compound; symmetry; case; theory; remark; result
LaPtSbO6; P312; -; r2SCAN; signs depend on the cell's orientation; "e14 coefficient 0.16 C/m2; e22 coefficient -0.33 C/m2"
CaBe2N2; I4/mcm; (1 0 0) face, film thickness 11.1 Å; TASK; -; computed energy gap 3.7 eV
Sb2SeO6; Ccce; -; PBEsol; -; "ρ 5.943 g cm⁻³; average distance from each atom to its closest neighbor 1.924 Å; lattice constant a 5.565 Å; cell parameter along the b axis 15.04 Å; c-axis lattice parameter 5.589 Å; Sb-site bond length averaged over the 8 nearest neighbours 2.433 Å"
RbH2PO3; P21/c; -; r²SCAN shifted to the HSE06 gap; -; "static refractive index n(0) 1.52; clamped-ion dielectric permittivity ε(∞) 2.32; real part of the complex refractive index at 589 nm 1.53; Δn(λ → ∞) 0.043; optical birefringence at 589 nm 0.044; reciprocal dispersive power 72"
Cr5Rh6Ga; Immm; -; r2SCAN; -; "Cr 3d partial density of states at the Fermi level per eV per Cr atom 0.79; Rh 4d partial density of states at the Fermi level per eV per Rh atom 0.60; Ga 4s partial density of states at the Fermi level per eV per Ga atom 0.074; Ga 4p partial density of states at the Fermi level per eV per Ga atom 0.29"
Ca2Ir3O8; R-3m; -; r2SCAN; -; "mean Bader atomic volume of calcium 12.5 Å³; mean Bader atomic volume of iridium 13.6 Å³; mean Bader atomic volume of oxygen 13.0 Å³"
Zr2NbGe2; P4/mbm; -; r2SCAN; -; "absolute value of the nuclear quadrupole coupling constant of niobium 5.17 MHz; highest NQR transition frequency for Nb 0.861 MHz; principal component of the electric field gradient at the germanium site 7.30 ×10²¹ V/m²; (V_xx − V_yy)/V_zz at the Ge site 0.32; absolute value of the nuclear quadrupole coupling constant of germanium 34.6 MHz; highest NQR transition frequency for Ge 5.72 MHz"
Li2MgTiO4; Pmn21; -; HSE06; -; computed energy gap 6.7 eV
Sr5Mg4Ga; P4/mmm; -; r2SCAN; -; "intensity reflection coefficient at 450 nm 57 %; intensity reflection coefficient at 550 nm 63 %; intensity reflection coefficient at 633 nm 54 %; intensity reflection coefficient at 650 nm 54 %"
La4Ga6O15; Ima2; Ga 2p core level, reference: gallium, in space group 64; r2SCAN; -; "binding energy relative to the valence band maximum 1115.43 eV; XPS binding energy shift -0.97 eV; initial-state component of the XPS chemical shift -3.06 eV; final-state screening contribution to the chemical shift 2.08 eV"
PbFCl-type BiOBr; -; -; r²SCAN+rVV10; -; "principal component of the electric field gradient at the bismuth site -11.3 ×10²¹ V/m²; (V_xx − V_yy)/V_zz at the Bi site 0.00; absolute value of the nuclear quadrupole coupling constant of bismuth 116 MHz; highest NQR transition frequency for Bi 19.3 MHz; principal component of the electric field gradient at the oxygen site -0.61 ×10²¹ V/m²; (V_xx − V_yy)/V_zz at the O site 0.00"
Sc2PdPt3Si4; P-4m2; -; r2SCAN; -; "ε_1 at 633 nm 1.8; imaginary part of the dielectric constant at a wavelength of 633 nm 13"
LaFe2SiC; Cmcm; -; r2SCAN; -; ρ 6.40 g cm⁻³
YMo2Ge2C; P4/mmm; -; r2SCAN; -; "CIELAB lightness L* 77; CIELAB a* (+ red, − green) 2; CIE 1976 b* coordinate 7; chroma in the CIE L*a*b* colour space 7"
Lu5GaS9; P-1; point defect Vac_S, most favourable growth environment for this defect, position 2i, (x, y, z) = (0.09, 0.98, 0.81); r²SCAN with HSE06 band edges; further charges may be stable; "formation energy in the +2 charge state with the Fermi level at the valence band maximum -0.10 eV; formation energy in the +1 charge state with the Fermi level at the valence band maximum 1.68 eV; formation energy in the 0 charge state with the Fermi level at the valence band maximum 4.13 eV"
AgBSe2; P-1; -; HSE06; -; computed energy gap 2.0 eV
Ba3Si2As4; C2/c; Se on As's site, site 8f at 0.24 0.43 0.25; DD-RSH-CAM; -; "(+/0) thermodynamic transition level above the valence band edge 1.41 eV; (+/0) thermodynamic transition level below the conduction band edge 0.02 eV"
InGaSSe; P3m1; isolated sheet, 4L; r²SCAN+D3(BJ); doubtful; surface electron affinity χ 4.5 eV
VFe; Pm-3m; -; PBEsol+DMFT at 600 K with a fixed double counting; -; magnetic-ion share of the DMFT DOS at the gap edge where that share is smaller (0 if gapless or if a wide band sets the gap) 0.00 %
CeZnPO; R-3m; evaluated at temperature T = 600 K; r2SCAN; -; "force from third-order IFCs as % of that from second-order IFCs at classical thermal displacements 26; four-phonon scattering as a percentage of all scattering of heat-carrying phonons 10; wave-like tunneling share of κ_L in percent 6"
CrMn2Ru; P4/mmm; -; r2SCAN; -; "average partial charge on chromium by Bader partitioning 0.34 e; average partial charge on manganese by Bader partitioning 0.35 e; average partial charge on ruthenium by Bader partitioning -1.05 e"
BaCaZn4O6; C2/m; -; PBEsol; -; electron band mass 0.28 mₑ
BaSr4O5; C2/m; -; r2SCAN; -; "hole effective mass along [010] 2.3 mₑ; hole effective mass at 26° from the normal to the bc plane 2.6 mₑ; effective hole mass along a direction tilted 26° from the c axis 2.8 mₑ"
L21 Cu2HfAl; -; (1 1 1) face, Hf-terminated, with Cu beneath; r2SCAN; -; work function Φ 3.3 eV